{"compound": "Al₄N₂AsSb", "space_group": "No. 156", "system": "at 5 GPa", "method": "PBEsol", "change in volume [%]": -5.258}